C4H10Se [P1] was studied in r2SCAN+D3(BJ), where its unit-cell edge length b equals 5.336 angstrom, its mass density equals 1.626 g cm⁻³, its mean NN distance equals 1.142 angstrom, its minimum first-shell distance around C equals 1.090 angstrom and its maximum distance from C to its first-shell neighbors equals 1.095 angstrom. Within HSE06+D3, C9H6FNO3Te [P-1] (remark: doubtful: two programs disagree under rVV10) is found to have a unit-cell edge length b of 6.806 angstrom.